Computed values

Pu2Pd2In (P4/mbm) by DFT-PBEsol (remark: not the ground state) -> total magnetic moment per formula unit 10.87 μ_B
CuMoTeO6 (P2_12_12) by r2SCAN+U+rVV10 -> magnetic moment 1.00 μB/formula unit
V2Pd5Au (Pbam) by DFT-r2SCAN -> magnetic moment 0.00 μB/formula unit
ZnSc2GeO6 (P2_1/m) by r2SCAN+U -> magnetic moment 0.00 μB/formula unit